Simulation summary

Formula	Symmetry	Case	Functional	Remark	Result	measured
orthorhombic titanium gold nitride Ti₂AuN	#63	-	r2SCAN	-	energy above hull 0.0 meV/atom; cohesive energy 5.65 eV/atom; states at Fermi level 0.36 per eV per atom; unenhanced Sommerfeld coefficient 3.36 mJ/(mol K²); density 9.60 g/cm³; formation energy with spin-orbit coupling -1.278 eV/atom	-
tetragonal sodium copper oxide NaCuO	#139	-	r2SCAN	-	vibrational entropy (50 K) 6.6 J/(mol K); vibrational entropy (100 K) 23.4 J/(mol K); vibrational entropy (200 K) 54.6 J/(mol K); vibrational entropy (298 K) 78.3 J/(mol K); vibrational entropy (600 K) 125.7 J/(mol K); vibrational entropy (1000 K) 162.9 J/(mol K)	-
monoclinic NbAg₂Au₈ intermetallic	#12	-	r2SCAN	-	energy above hull 34 meV/atom; cohesive energy 3.65 eV/atom; states at Fermi level 0.32 per eV per atom; unenhanced Sommerfeld coefficient 8.2 mJ/(mol K²); density 16.33 g/cm³; formation energy with spin-orbit coupling -0.067 eV/atom	-
cubic Ti₂MnRu intermetallic	#225	-	PBEsol+DMFT	-	electronic heat capacity coefficient γ 13.464 mJ/(mol K²)	-
hexagonal ytterbium nickel phosphide Yb₂Ni₁₂P₇	#174	-	r2SCAN	-	energy above hull 0.0 meV/atom; cohesive energy 4.76 eV/atom; states at Fermi level 0.76 per eV per atom; unenhanced Sommerfeld coefficient 37.4 mJ/(mol K²); density 8.29 g/cm³; formation energy with spin-orbit coupling -0.784 eV/atom	Sommerfeld coefficient = 399 mJ/(mol K²) (Zr2Fe12P7 type, heavy-fermion compound)
a-Al-P-O (cation ratio Al:P = 71:29)	-	-	r²SCAN+rVV10	a learned potential made the glass	vibrational entropy at 300 K 1.62 k_B per atom; zero-point energy 98.2 meV/atom	-
tetragonal yttrium iron germanide YFe₂Ge₂	#139	-	r2SCAN	-	isochoric heat capacity (50 K) 30.0 J/(mol K); isochoric heat capacity (100 K) 74.5 J/(mol K); isochoric heat capacity (200 K) 107.5 J/(mol K); isochoric heat capacity (298 K) 116.5 J/(mol K); isochoric heat capacity (600 K) 122.5 J/(mol K); isochoric heat capacity (1000 K) 124.0 J/(mol K)	-
B-Nb2O5	C2/c	-	r2SCAN	-	vibrational entropy (50 K) 5.6 J/(mol K); vibrational entropy (100 K) 25.9 J/(mol K); vibrational entropy (200 K) 77.7 J/(mol K); vibrational entropy (298 K) 124.6 J/(mol K); vibrational entropy (600 K) 227.5 J/(mol K); vibrational entropy (1000 K) 311.5 J/(mol K)	Nb2O5 (α, P2/m): standard entropy = 137.3 J/(mol K) (298 K)
monoclinic CaNi₂In₂ intermetallic	#12	-	r2SCAN	-	energy above hull 64 meV/atom; cohesive energy 3.53 eV/atom; states at Fermi level 0.58 per eV per atom; unenhanced Sommerfeld coefficient 6.80 mJ/(mol K²); density 6.41 g/cm³	-
tetragonal calcium iron cobalt phosphide CaFeCoP₂	#119	-	PBEsol+DMFT	-	electronic heat capacity coefficient γ 9.130 mJ/(mol K²)	-
YAm4O9	Imm2	-	r2SCAN	-	energy above hull 45 meV/atom; cohesive energy 6.01 eV/atom; states at Fermi level 0.58 per eV per atom; unenhanced Sommerfeld coefficient 19.0 mJ/(mol K²); density 10.15 g/cm³; formation energy with spin-orbit coupling -3.324 eV/atom	-
Ru3Co3Cu2	Pmm2	-	PBEsol+DMFT	-	electronic heat capacity coefficient γ 56.720 mJ/(mol K²)	-
rhombohedral CoPdNi₃ intermetallic	#160	(112̄0) facet, 3.8 Å thick film	PBEsol+DMFT	-	electronic heat capacity coefficient γ 195.00 mJ/(mol K²)	-
a-SiB₀.₃₅₄C₀.₅N₀.₂₂₉ (ρ = 2.307 g/cm³)	-	-	r²SCAN+rVV10	a learned potential made the glass	vibrational entropy at 300 K 1.54 k_B per atom; zero-point energy 96.7 meV/atom	-
a-Si-Ge-Na-O (cation ratio Si:Ge:Na = 56:23:21)	-	-	r²SCAN+rVV10	a learned potential made the glass	vibrational entropy at 300 K 2.04 k_B per atom; zero-point energy 91.0 meV/atom	-
tetragonal NbIr₈ intermetallic	#139	-	PBEsol+DMFT	-	electronic heat capacity coefficient γ 18.243 mJ/(mol K²)	-